trigonal Li<sub>2</sub>PdBr<sub>6</sub> in P-31m / DFT-HSE06 / calculated electronic band gap 2.01 eV